Calculated properties

| formula | symmetry | functional | direct absorption edge (α = 1 μm⁻¹) [eV] | theoretical energy difference ΔE (absorption onset minus band gap) [eV] | direct absorption edge (α = 10 μm⁻¹) [eV] | α at 589 nm (direct transitions only) [per μm] | ideal solar cell efficiency for a 0.5 μm thick absorber with direct absorption only [%] |
|---|---|---|---|---|---|---|---|
| C24H31BN9Tl | R3m | r2SCAN+rVV10 shifted to the HSE06 gap | 5.30 | 0.00 | 5.43 | 0.00 | 0.0 |